DFT results

r2SCAN predicts that cubic PtEr2 (Fm-3m) has a conventional cell volume (Z = 4) of 309.4 Å³.
r2SCAN predicts that orthorhombic NbSc4N5 (Immm) has a conventional cell volume (Z = 2) of 222.2 Å³ and a volume per atom of 11.11 Å³.
r²SCAN+rVV10 predicts that HfPd4Au (F-43m) has a conventional cell volume of 389.7 Å³, a number of formula units Z of 4 and a volume per atom of 16.24 Å³.
PBEsol gives orthorhombic Zr2N2Te (Cmcm) a conventional cell volume of 326.2 Å³ and a number of atoms in the cell of 20.
GFN1-xTB (tight binding) gives β1-trinickel silicide a conventional cell volume of 50.96 Å³, a number of formula units Z of 1 and a volume per atom of 12.74 Å³.
PBE gives Fe2Sb (P4/nmm) a conventional cell volume of 96.09 Å³, a number of atoms in the cell of 6 and a volume per atom of 16.02 Å³.
r2SCAN gives Li4ZnF7 (Cm) a conventional cell volume (24 atoms) of 238.3 Å³.
PET-MAD-S 1.6 (machine-learned potential) gives tetragonal K2GeBr4 (I4/mmm) a conventional cell volume (Z = 2) of 489.9 Å³.
r2SCAN predicts that triclinic ordered Ba0.5Sr0.5TeO3 (P1) has a conventional cell volume of 185.9 Å³, a number of atoms in the cell of 10 and a volume per atom of 18.59 Å³.
optB86b-vdW predicts that rhombohedral BiMg3CaSb2Te (R-3m) has a conventional cell volume (hexagonal axes) of 1456 Å³ and a number of atoms in the cell of 48.
MACE-MPA-0 (machine-learned potential) gives LaYAl2O6 (P-3m1) a conventional cell volume of 128.7 Å³ and a number of atoms in the cell of 10.
r2SCAN predicts that monoclinic ordered Cd0.5Zn0.5S0.25Te0.75 (Cm) has a conventional cell volume of 471.3 Å³, a number of atoms in the cell of 16 and a volume per atom of 29.46 Å³.